Calculated properties

## SnB2O3H2 in P31m
rVV10 results
formation energy: -1.49 eV/atom

## Ag2BeSnSe4 in I-42m, Sb substitutional on Sn (Sb_{Sn}), at the defect's most favorable μ limit
r2SCAN+rVV10 with HSE06 band edges results
remark: further charges may be stable
formation energy with Fermi level at valence band top (charge -1): 1.18 eV

## Hf2CN4 in P-3m1
hybrid DFT (HSE06) results
lattice constant a: 3.504 Å
lattice constant c: 7.998 Å
density: 8.299 g/cm³
mean distance to the nearest neighbour: 1.710 Å
shortest distance from C to its first shell of neighbours: 1.223 Å
longest distance from C to its first shell of neighbours: 1.223 Å

## TaSe2H in R3m, nanosheet, layer number N = 1
r2SCAN+D3(BJ) results
cleavage energy: 0.42 J/m2

## Pb2Si7C in R3m
TASK results
density of states within about 0.2 eV of the Fermi level: 0.121 states/eV per atom

## Rb2InGaF6 in R-3
DFT (r2SCAN) results
field gradient Vzz (F): 8.72 ×10²¹ V/m²
field gradient's asymmetry (F): 0.03

## Pm-3m LaCd(111) on C2/m NbSb2(10-1)
r2SCAN+rVV10 results
work of separation: 2.24 J/m²
shortest distance across: 2.99 Å
contact potential: -2.37 eV

## TaTiCu in P4/nmm
DFT (PBEsol) results
density of states within about 0.2 eV of the Fermi level: 0.867 states/eV per atom

## SrNiAs2 in Cmcm
DFT (r2SCAN) results
plasma frequency: 3.77 eV
rms Fermi velocity: 5.71 ×10⁵ m/s
resistivity times mean free path: 21.3 ×10⁻¹⁶ Ω m²
lowest plasma frequency: 2.28 eV
highest plasma frequency: 4.69 eV
resistivity times mean free path along best axis: 15.2 ×10⁻¹⁶ Ω m²

## CaIrIn in P-62m
DFT (r2SCAN) results
absorption of a small sphere in water (400 to 700 nm): 16 μm²/μm³
absorption of a small sphere in water (700 to 1350 nm): 4.6 μm²/μm³

## ordered ZnTe0.5S0.5 in Cm, Li substitutional on Zn (Li_{Zn}), Wyckoff 2a (0.74, 0, 0.2), at the chemical potential limit that most favors the defect
r2SCAN with HSE06 band edges results
formation energy with Fermi level in mid gap: -0.31 eV

## CdAl4As2P2S in Pm, ε_biax = -0.75% in the (001) plane
HSEsol results
calculated band gap: 1.99 eV

## rhombohedral NdAlO3
revPBE results
remark: 4f levels left out
calculated least direct gap: 4.44 eV

## In0.3125Ga0.6875As0.75P0.25/In0.5Al0.5P heterostructure grown on GaAs(001)
HSE06 + SOC results
electron barrier from the first layer into the second: 0.298 eV
hole barrier from the first layer into the second: 0.740 eV
calculated first layer's gap: 1.16 eV
calculated second layer's gap: 2.20 eV

## C2H9B3Cl2N4 in P-1
r2SCAN+rVV10 results
electrons per atom (filled shells, C 2p): 3.2
band centre from the valence band top (filled shells, C 2p): -5.31 eV
electrons per atom (filled shells, H 1s): 0.6
band centre from the valence band top (filled shells, H 1s): -5.86 eV
electrons per atom (filled shells, B 2p): 1.4
band centre from the valence band top (filled shells, B 2p): -5.12 eV

## open-framework Si (Si24), +1% biaxial strain in (010), no Poisson relaxation
GFN1-xTB (tight binding) results
lowest optical phonon at the zone centre (negative if imaginary): 50.10 cm⁻¹

## CaMgPd2O6 in Amm2
hybrid DFT (HSE06) results
calculated smallest direct gap: 2.836 eV

## Ni2RuPt in P4/mmm
DFT (r2SCAN) results
states at the Fermi level per eV per atom of its element (Ni 3d): 0.71
states at the Fermi level per eV per atom of its element (Ru 4d): 1.04
states at the Fermi level per eV per atom of its element (Pt 5d): 0.41

## Tb2Ru2O7 in Fd-3m
DFT (r2SCAN) results
bulk modulus: 212 GPa

## Ge6SSe4Te in P3m1, neutral S antisite on the Se site (S_{Se}) (site 4 of 4), 36-site supercell, all Δμ = 0 relative to the elemental phases
DFT (PBEsol) results
formation energy: -0.04 eV

## TlMoHCl6 in P1
r2SCAN+U+rVV10 shifted to the HSE06 gap results
refractive index at long wavelengths: 2.06
electronic permittivity: 4.23
refractive index at 589 nm: 2.29
birefringence at long wavelengths: 0.219
birefringence at 589 nm: 0.555
onset of direct absorption at 1 per μm: 2.19 eV

## Li4P4O8N4H4·4H2O in P-1
hybrid DFT (HSE06) results
calculated least direct gap: 6.32 eV
calculated band gap with spin-orbit coupling: 6.32 eV

## KTa20Te10 in I4/m
DFT (r2SCAN) results
bulk modulus: 36 GPa

## La3Pd8Ag in R3m
DFT (r2SCAN) results
mean interband ε2 from 800 to 2500 nm: 38

## Ra(NH3)2(BH4)2 in Pnc2
r2SCAN+rVV10 results
electrons per atom (filled shells, B 2p): 2.9
band centre from the valence band top (filled shells, B 2p): -1.12 eV
electrons per atom (filled shells, N 2p): 4.4
band centre from the valence band top (filled shells, N 2p): -3.40 eV
electrons per atom (filled shells, H 1s): 0.8
band centre from the valence band top (filled shells, H 1s): -3.04 eV

## Ag2ZnSnTe2S2 in Fmm2, at 300 kelvin
r2SCAN+rVV10 results
median speed (heat carriers along the worst direction): 1.1 km/s
median lifetime (heat carriers along the worst direction): 12 ps

## AgZn2GaSe4 in I-42m
a fit to the RPA's screening (on r2SCAN's bands) results
inverse range of the screening: 1.21 Å⁻¹

## ordered Cd0.25Zn0.75S (110) in P-43m, top layer S, then 2 Zn, from the bulk band edges
DFT (r2SCAN) results
surface electron affinity: 4.09 eV

## Ca3Hg2 in P4/mbm
DFT (r2SCAN) results
calculated band gap with spin-orbit coupling: 0.00 eV

## TbPtGe in Pnma
DFT (r2SCAN) results
shear modulus: 59.9 GPa
Young's modulus: 156 GPa
Poisson ratio: 0.30
density: 12.1 g/cm³
hydrostatic bulk modulus: 130 GPa
universal anisotropy index: 0.28

## TiSnO3 in P21/m, native Ti interstitial (Ti_{i}), at the defect's most favorable μ limit
r2SCAN+rVV10 with HSE06 band edges results
remark: further charges may be stable
formation energy with Fermi level at valence band top (charge +1): 3.52 eV

## ordered TlI0.5Cl0.5 in Amm2, ε_biax = +0.5% in the (001) plane
DFT (LDA) results
energy relative to the unstrained cell: 0.290 meV/atom
mean in-plane stress, positive in tension: 0.278 GPa